{"compound": "Ni2CoS6", "space_group": "Pnnm", "method": "DFT (r2SCAN)", "cell volume V [Å³]": 273.8, "number of atoms in the cell": 18, "volume per atom [Å³]": 15.21}